DFT results

* TiPt2Ni in I4/mmm: DFT-PBEsol unit cell volume (8 atoms) 110.0 Å³
* Zr5Sn in Cmmm: DFT-HSE06 unit cell volume (Z = 2) 272.7 Å³
* ZrBr2 in P6_3/mmc: DFT-r2SCAN unit cell volume (Z = 2) 157.0 Å³, volume per atom 26.16 Å³
* As2YB3N6 in P3m1: GFN1-xTB (tight binding) (remark: doubtful: it relaxed to a cell whose proportions differ from the given one's by over 8%) unit cell volume 131.8 Å³, number of atoms in the cell 12, volume per atom 10.98 Å³